Calculated properties

compound & symmetry & method & remark & result \\
\hline
orthorhombic In$_{3}$Se & Imm2, #44 & LDA & doubtful: it relaxed to a cell whose proportions differ from the given one's by over 8% & cell volume V 202.7 Å³; number of atoms in the cell 8 \\
orthorhombic Co$_{3}$Rh & Pmm2, #25 & r2SCAN & - & cell volume V (Z = 1) 47.16 Å³; volume per atom 11.79 Å³ \\
Sr2NiWO6 & I4/m & PBEsol+U & not the ground state & cell volume V 244.5 Å³; number of atoms in the cell 20 \\
orthorhombic AlZr$_{3}$GeSiSe$_{3}$ & Pmn2$_{1}$, #31 & r2SCAN & - & cell volume V 344.3 Å³; number of formula units Z 2; volume per atom 19.13 Å³ \\
rhombohedral Ni$_{2}$RhSi$_{4}$ & R-3m, #166 & r2SCAN & - & cell volume V (hexagonal axes) 280.3 Å³; number of atoms in the cell 21 \\
hexagonal Hg$_{3}$S$_{2}$Se & P6$_{3}$mc, #186 & PET-OMat-S+D3(BJ) (machine-learned potential) & - & cell volume V (12 atoms) 325.7 Å³; volume per atom 27.14 Å³ \\
orthorhombic Ba$_{2}$IrPtIn$_{4}$ & Amm2, #38 & PET-OMat-S (machine-learned potential) & - & cell volume V 440.4 Å³; number of formula units Z 2 \\
tetragonal YRh$_{2}$GeSi & P4/nmm, #129 & r2SCAN & - & cell volume V (Z = 2) 169.1 Å³ \\
hexagonal MoCo$_{3}$ & P-6m2, #187 & PBE & - & cell volume V (4 atoms) 48.78 Å³; volume per atom 12.19 Å³ \\
trigonal NiAuCu$_{3}$In & P3m1, #156 & r2SCAN & - & cell volume V 82.98 Å³; number of formula units Z 1 \\
tetragonal Li$_{2}$ScGaO$_{4}$ & I-4m2, #119 & r2SCAN & - & cell volume V 149.9 Å³; number of formula units Z 2 \\
trigonal Ba$_{4}$RhPd$_{3}$ & P-3m1, #164 & r2SCAN & - & cell volume V (Z = 1) 244.2 Å³; volume per atom 30.53 Å³ \\
Cs4WS5 & P21 & r2SCAN & - & cell volume V 830.6 Å³; number of atoms in the cell 20 \\
orthorhombic InGaS$_{2}$Se & Cmc2$_{1}$, #36 & SevenNet-0+D3(BJ) (machine-learned potential) & - & cell volume V 464.8 Å³; number of formula units Z 4; volume per atom 23.24 Å³ \\
SnGe4C & I-4m2 & PBEsol & - & cell volume V (12 atoms) 245.5 Å³; volume per atom 20.46 Å³ \\
hexagonal Zr$_{6}$PtGa$_{2}$ & P-62m, #189 & SevenNet-0 (machine-learned potential) & - & cell volume V 188.5 Å³; number of atoms in the cell 9; volume per atom 20.95 Å³ \\